DFT results

[r2SCAN] hexagonal SrAlSi in P-6m2, hexagonal: real permittivity ε′ at 633 nm = 8.6, imaginary part of the dielectric constant at a wavelength of 633 nm = 5.0
[r2SCAN] orthorhombic LuIrGe in Pnma, orthorhombic: real permittivity ε′ at 633 nm = 7.3, imaginary part of the dielectric constant at a wavelength of 633 nm = 15
[r2SCAN] tetragonal TiRh4Ga3 in P4/mmm, tetragonal: real permittivity ε′ at 633 nm = 18, imaginary part of the dielectric constant at a wavelength of 633 nm = 17
[r²SCAN+rVV10] orthorhombic BaLa3Se4 in Cmmm, orthorhombic: real permittivity ε′ at 633 nm = 0.30, imaginary part of the dielectric constant at a wavelength of 633 nm = 3.2
[r2SCAN] hexagonal CaIr3Sn2 in P6/mmm, hexagonal: real permittivity ε′ at 633 nm = -5.3, imaginary part of the dielectric constant at a wavelength of 633 nm = 17
[r2SCAN] ZrVMo in Imma: real permittivity ε′ at 633 nm = -1.7, imaginary part of the dielectric constant at a wavelength of 633 nm = 39
[r2SCAN] VCuSb in P4/nmm: real permittivity ε′ at 633 nm = 7.2, imaginary part of the dielectric constant at a wavelength of 633 nm = 18
[r2SCAN] tetragonal HfRhIn5 in P4/mmm, tetragonal: real permittivity ε′ at 633 nm = 1.9, imaginary part of the dielectric constant at a wavelength of 633 nm = 21